{"formula": "KTlCO3", "sg": "C2/c", "xc": "DFT (r2SCAN)", "conduction-band effective mass [mₑ]": 0.80}
{"formula": "CoNi2Al3", "sg": "P4/mmm", "xc": "DFT (r2SCAN)", "volume [Å^3/atom]": 11.7}
{"formula": "BaBi2O4", "sg": "C2/m", "xc": "r2SCAN+rVV10", "b-axis hole effective mass [mₑ]": 1.2, "m* of holes at 9° from the a-axis [mₑ]": 3.2, "hole effective mass mh* at 9° from the (001) normal [mₑ]": 5.0}
{"formula": "Mg2V2O7", "sg": "P-1", "case": "Si dopant on a vanadium site, Wyckoff 2i, at 0.36 0.29 0.86 in direct coordinates", "xc": "hybrid DFT (HSE06)", "ZPL energy for electron capture by the 0 charge state [eV]": 3.35, "E_rel (e⁻ capture at q = 0) [eV]": 1.32, "average phonon energy ⟨ħω⟩ for electron trapping at a defect of charge 0 [meV]": 70, "S (Huang–Rhys, lower bound) for e⁻ capture at q = 0": 19.0, "classical energy barrier to non-radiative electron capture by the defect in charge state 0 [eV]": 0.78, "peak photon energy emitted if electron capture by the 0 charge state is radiative [eV]": 2.03}
{"formula": "Sr3Pd", "sg": "Cmcm", "xc": "r2SCAN+rVV10", "Sr 4d PDOS at EF (states/eV/Sr atom)": 0.44, "Pd 4d PDOS at EF (states/eV/Pd atom)": 0.055}
{"formula": "Cs2LiVF6", "sg": "C2/m", "xc": "r2SCAN+U", "paramagnetic Curie–Weiss temperature [K]": -0.60}
{"formula": "Cu2MnAl Heusler alloy", "sg": "Fm-3m", "xc": "r2SCAN+DMFT at 600 K with a fixed double counting", "magnetic-ion character at the poorer band edge in DMFT, set to 0 if gapless or if a wide band determines the gap [%]": 0.00, "DMFT average long-lived local moment per Mn atom [μB]": 3.20}
{"formula": "Ba3CaRh2O9", "sg": "C2/c", "xc": "DFT (r2SCAN)", "main component Vzz of the EFG tensor at Ca [×10²¹ V/m²]": 0.25, "asymmetry parameter of the electric field gradient at Ca": 0.86, "Ca quadrupolar coupling constant CQ (absolute value) [MHz]": 0.247, "highest NQR transition frequency for Ca [MHz]": 0.049, "main component Vzz of the EFG tensor at Rh [×10²¹ V/m²]": 4.09, "asymmetry parameter of the electric field gradient at Rh": 0.32}
{"formula": "TlAg2PO4", "sg": "I222", "xc": "DFT (r2SCAN)", "P 3p PDOS per atom integrated over occupied states": 1.1, "barycentre of the filled part of the P 3p band referenced to the valence band edge Ev [eV]": -6.13, "O 2p PDOS per atom integrated over occupied states": 5.0, "barycentre of the filled part of the O 2p band referenced to the valence band edge Ev [eV]": -3.95}
{"formula": "carbon occupying Ge or Si lattice sites at the interface of germanium on (111)-oriented silicon", "case": "1.95×10¹⁴ cm⁻²", "xc": "hybrid DFT (HSE06)", "relative energy E_rel on an interior Si lattice site (main interface site taken as zero) [eV]": 0.07, "relative energy (Si site in the 2nd Si atomic layer vs. main interface site) [eV]": 0.05, "relative energy E_rel on a lattice site in the 1st atomic plane of Ge (main interface site taken as zero) [eV]": 0.00, "relative energy E_rel on an interior Ge lattice site (main interface site taken as zero) [eV]": 0.23}
{"formula": "VOF3", "sg": "P21/c", "xc": "r2SCAN+rVV10 shifted to the HSE06 gap", "energy at which direct absorption first reaches 1 per micrometre [eV]": 5.44, "calculated energy difference ΔE (absorption onset minus band gap) [eV]": 0.04, "energy at which direct absorption first reaches 10 per micrometre [eV]": 5.73, "absorption coefficient at 589 nm from direct transitions [per μm]": 0.00, "ideal PCE at 0.5 μm absorber thickness (direct transitions only) [%]": 0.0}
{"formula": "Cs3CoF5", "sg": "I4/mcm", "xc": "r2SCAN+U", "magnetic moment on the cobalt atom [μB]": 2.51}
{"formula": "Y4NSe2S", "sg": "P2/m", "xc": "DFT (r2SCAN)", "Y 4d PDOS at EF (states/eV/Y atom)": 0.59, "N 2p PDOS at EF (states/eV/N atom)": 0.062, "Se 4p PDOS at EF (states/eV/Se atom)": 0.076, "S 3p PDOS at EF (states/eV/S atom)": 0.056}
{"formula": "Gd3AlC", "sg": "Pm-3m", "xc": "DFT (r2SCAN)", "bulk elastic modulus [GPa]": 75}
{"formula": "Rh2CuZn", "sg": "C2/m", "xc": "DFT (r2SCAN)", "ε2^inter(0.5 eV)": 72, "ε2^inter(0.75 eV)": 51, "ε2^inter(1 eV)": 55, "ε2^inter(1.25 eV)": 43, "ε2^inter(1.5 eV)": 29, "ε2^inter(2 eV)": 20}
{"formula": "Ca2Co6P5", "sg": "I4/mmm", "xc": "DFT (r2SCAN)", "largest sphere-integrated spin magnetic moment [μB]": 0.61}